1. CsNO$_2$ (P3$_1$21, #152), H$_{i}$, in equilibrium with the competing phases the host would decompose into: r2SCAN with HSE06 band edges formation energy with Fermi level in mid gap 2.16 eV
2. BaYAgSe3 (Cmcm), interstitial H, in the growth that favours it most: r2SCAN+rVV10 with HSE06 band edges formation energy with Fermi level in mid gap 1.87 eV
3. KCa$_4$B$_3$O$_9$ (Ama2, #40), Ba$_{K}$, under the most favorable growth conditions for the defect: r2SCAN with HSE06 band edges formation energy with Fermi level in mid gap -0.10 eV
4. AlCdSbS (R3m, #160), In$_{Cd}$, under the most favorable growth conditions for the defect: r2SCAN+rVV10 with HSE06 band edges (remark: further charges may be stable) formation energy with Fermi level in mid gap 0.75 eV